compound, space group, system, functional, remark, result
CsLiReBr6, #163, -, r2SCAN+rVV10, -, energy separation to the next valence band of the same spin 0.00 eV
TlCr2V3S8, #8, -, DFT (r2SCAN), -, magnetic moment 0.29 μB per atom
Sr4MnTi3O12, #229, -, hybrid DFT (HSE06), -, magnitude of the largest Mn magnetic moment within atomic spheres 2.60 μ_B
Sn3Se4Te2, P3m1, -, rVV10, without LO-TO splitting, top zone-centre optical mode 205 1/cm
chromium oxide bromide (CrOBr), #59, -, r2SCAN+U+rVV10, -, magnetic moment 1.00 μB per atom
Ni2Rh3Pt3, Im-3m, (111) surface, DFT (r2SCAN), -, surface energy 1.86 J/m²
CeV4O12, Pbcn, -, DFT (r2SCAN), -, bulk modulus B_0 22 GPa
C12H12CoO6, #14, -, r2SCAN+rVV10, -, main component V_zz of the EFG tensor at Co 9.92 ×10²¹ V/m²; asymmetry parameter of the electric field gradient at Co 0.66; Co quadrupolar coupling constant C_Q (absolute value) 101 MHz; highest-frequency Co NQR line 20.6 MHz
BaNiUS3, #63, -, DFT (r2SCAN), -, saturation magnetisation μ_0M_s 0.17 T
Ta2Nb3Mo2, #166, -, DFT (r2SCAN), -, "(1/ρ)(dρ/dT) at 300 K 0.36 % per K; volume resistivity at 77 K 2.4 micro-ohm cm; ρ_wire (8 nm, 300 K, best of three axes) 24 micro-ohm cm; current-weighted carrier mean free path ℓ (300 K) 5.1 nm; Drude momentum relaxation time at 300 K 7.3 fs; carrier thermal conductivity at 300 K according to the Wiedemann–Franz law 46 W/m-K"
Mg5Sn2Ge2, #64, -, DFT (r2SCAN), -, d_NN(Ge–Ge) 2.51 Å; shortest Mg–Ge bond length 2.72 Å; shortest Mg–Sn bond length 2.93 Å
SrAu2O2, #141, -, DFT (r2SCAN), -, energy separation between the two highest valence bands 0.00 eV
Eu3Ga2As4, C2/c, -, hybrid DFT (HSE06), -, calculated band gap 0.55 eV
AgHgSbO4, #82, -, DFT-PBEsol, -, cell volume per atom 16.5 Å³ per atom
Ra2CeS4, #55, -, r2SCAN+rVV10, -, average partial charge on radium by Bader partitioning 1.51 e; average partial charge on cerium by Bader partitioning 1.99 e; average partial charge on sulfur by Bader partitioning -1.25 e
NaPd3O4, Pm-3n, -, DFT (r2SCAN), -, modulus of rigidity 62 GPa; tensile modulus 167 GPa
BaZnGa2Ge, #119, -, BLYP, doubtful: it includes the strain energy of another functional's geometry, enthalpy of formation -0.35 eV atom⁻¹
Y2CSb, R-3m, -, DFT (r2SCAN), -, Sb quadrupolar coupling constant C_Q (absolute value) 434 MHz; highest-frequency Sb NQR line 130 MHz
NiBi2–6H-SiC(0001) interface, -, -, r2SCAN with HSE06 band edges, this method failed its lab check, n-type SBH 1.08 eV; p-type SBH 1.83 eV
LaLuS2, #160, -, LDA (VWN), doubtful, Fermi-surface average of v_F 3.701 10⁵ m/s
SrCo2V2O8, I41cd, -, r2SCAN+U shifted to the HSE06 gap, -, refractive index extrapolated to infinite wavelength 2.13; high-frequency dielectric constant 4.56; 589 nm refractive index 2.22; long-wavelength refractive-index anisotropy 0.023; double refraction for 589 nm light 0.020; ν_d 18
NiCu2, Pnma, -, DFT (r2SCAN), -, maximum ρλ over the transport axes 13.0 ×10⁻¹⁶ Ω m²
C2H6AlCl3Se, #57, -, hybrid DFT (HSE06), -, calculated band gap 5.98 eV
La8IrAg2, #12, -, DFT (r2SCAN), -, average partial charge on lanthanum by Bader partitioning 0.71 e; average partial charge on iridium by Bader partitioning -2.27 e; average partial charge on silver by Bader partitioning -1.71 e
Li5Pd, #189, -, HSE03, -, density of states within about 0.2 eV of the Fermi energy 0.312 states/eV per atom
ZnO, P63mc, "F on O's site, site 2a at 0 0 0.13, in the growth that favours it most", r2SCAN with HSE06 band edges, -, formation energy with the Fermi level at midgap -0.78 eV
silver aluminium oxide (AgAlO2), #194, "Al 2p, reference: aluminium, in space group 225", DFT (r2SCAN), -, electron binding energy with the valence band edge E_v taken as zero 72.56 eV; core-level ΔE_b -0.14 eV; initial-state component of the XPS chemical shift -2.12 eV; final-state contribution to the core-level shift 1.97 eV
Sr3PbS4, #139, -, a fit to the RPA's screening (on r2SCAN's bands), -, screening parameter 1.22 Å⁻¹
Zr4BiSbP2, #187, -, DFT (r2SCAN), -, "free-carrier plasma frequency 2.37 eV; v_F,rms 4.27 ×10⁵ m/s; ρ·λ 42.0 ×10⁻¹⁶ Ω m²; minimum plasma frequency 2.09 eV; ω_p,max 2.50 eV; product of resistivity and electron mean free path along the most favourable axis 36.7 ×10⁻¹⁶ Ω m²"
InGa4Al2P7, #160, -, PET-OMat-S (machine-learned potential), -, elastic stiffness constant C44 39.69 GPa; VRH Poisson's ratio 0.248; Vickers hardness H_V from an empirical formula 6.792 GPa; polycrystalline longitudinal sound velocity 6.069 km s⁻¹; isotropic aggregate V_S 3.512 km s⁻¹; θ_D from the mean sound velocity 416.7 K
CrNi5Pd2, I4/mmm, -, DFT (r2SCAN), -, cell volume per atom 12.0 Å³ per atom
K2MnSnBr6, #148, -, r2SCAN+U+rVV10, -, size of the spin moment per manganese atom with spin-orbit interaction included 4.54 μ_B